thallium lanthanum selenide TlLaSe2 [R-3m], carriers: holes
functional: full matrix elements in PBEsol, on HSE06's bands
hole mobility calculated with full matrix elements: 95 cm2/V·s

lanthanum cobalt germanide LaCoGe2 [Cmcm]
functional: DFT (r2SCAN)
second-order elastic constant C11: 149 GPa
second-order elastic constant C12: 55.1 GPa
second-order elastic constant C13: 54.7 GPa
second-order elastic constant C22: 156 GPa
second-order elastic constant C23: 75.2 GPa
second-order elastic constant C33: 170 GPa

Ba-Cu-Ag compound BaCu2Ag [R-3m]
functional: DFT (r2SCAN)
hyperbolic window width: 0.00 eV
average interband ε₂ between 800 and 2500 nm: 32

copper ruthenium oxide Cu2RuO5 [P4mm], 99Ru Mössbauer effect
functional: r²SCAN+rVV10
isomer shift (IS) at the Ru site relative to Ru metal: 0.36 mm/s
e²qQ for Ru: 2.95 mm/s
Vzz at the Ru nucleus: 38.0 ×10²¹ V/m²
electric field gradient asymmetry η at the ruthenium nucleus: 0.00

Tl2IrF6 [P-3m1]
functional: DFT (r2SCAN)
2p orbital population per F atom (occupied states): 5.5
occupied F 2p band center relative to the valence band maximum: -4.50 eV

(11-20) Cs3B6H12Se4Br surface [P63mc], terminated by Cs over 2 H and B2H2Se
functional: DFT (r2SCAN)
outward relaxation of surface Cs atoms relative to the slab center: -0.59 angstrom

Ru-Cu compound RuCu5 [Cmmm]
functional: DFT (r2SCAN)
wavenumber of the lowest-lying optical phonon at the Brillouin zone centre (negative if imaginary): 143.1 cm⁻¹

Ce-Cr-Al compound CeCr2Al20 [Fd-3m]
functional: DFT (r2SCAN)
Ce-projected mean phonon frequency: 118 cm⁻¹
Cr-projected mean phonon frequency: 231 cm⁻¹
Al-projected mean phonon frequency: 245 cm⁻¹